DFT results

r²SCAN run on Sc2Cu2Sr3O5S2 [I4/mmm, #139] finished: conventional cell volume (28 atoms) = 428.7 Å³, volume per atom = 15.31 Å³
LDA run on V3Se2 [I4/mmm] finished: unit cell volume (10 atoms) = 157.0 Å³
SevenNet-l3i5 (machine-learned potential) run on Ga5CuSe8 [F-43m, #216] finished: volume of the unit cell (56 atoms) = 1253 Å³
r²SCAN+rVV10 run on Li2HfBr6 [P-31m] finished: unit-cell volume = 229.5 Å³, number of atoms in the cell = 9